First-principles data

formula & symmetry & theory & remark & net moment m per formula unit [μ_B] \\
\hline
PbBiSe$_{2}$Br & C2/m & r2SCAN+rVV10 & - & 0.00 \\
Cr3Si-type V$_{3}$Ge & - & DFT-r2SCAN & the magnetic order is undecided & 0.49 \\
Hf9Mo4Fe & P63/mmc & DFT-PBE & - & 0.00 \\
Lu(H$_{2}$PO$_{2}$)$_{3}$ & R$\bar{3}$ & DFT-PBEsol & - & 0.00 \\
Zn$_{2}$VO$_{4}$ & Imma & r2SCAN+rVV10 & - & 0.00 \\
BaB$_{2}$S$_{4}$ & I422 & DFT-r2SCAN & - & 0.00 \\
AgGaTeS & I2$_{1}$2$_{1}$2$_{1}$ & r2SCAN+rVV10 & - & 0.00 \\
Pt$_{2}$CoNi & C2/m & DFT-r2SCAN & another spin order may be lower & 3.40 \\
HfNbTi$_{2}$O$_{8}$ & Cmm2 & DFT-HSE06 & another spin order may be lower & 1.00 \\
LiAl2 & I4/mmm & DFT-PBE & - & 0.00 \\
TaNbO5 & Pnma & DFT-HSE06 & - & 0.00 \\
B2 cobalt monosilicide & - & DFT (LDA) & - & 0.05 \\